Computed values

Within r2SCAN, cubic GaRh2Sc [Fm-3m, no. 225] is found to have a Sc 3d projected DOS at the Fermi level (states/eV per Sc atom) of 0.14, a Rh 4d projected DOS at the Fermi level (states/eV per Rh atom) of 0.096, a Ga 4s projected DOS at the Fermi level (states/eV per Ga atom) of 0.003 and a Ga 4p projected DOS at the Fermi level (states/eV per Ga atom) of 0.13.
tetragonal AgRuLa2 [P4/mmm, no. 123] was studied in r2SCAN, where its La 5d projected DOS at the Fermi level (states/eV per La atom) equals 0.71, its La 4f projected DOS at the Fermi level (states/eV per La atom) equals 0.087, its Ru 4d projected DOS at the Fermi level (states/eV per Ru atom) equals 0.54 and its Ag 4d projected DOS at the Fermi level (states/eV per Ag atom) equals 0.038.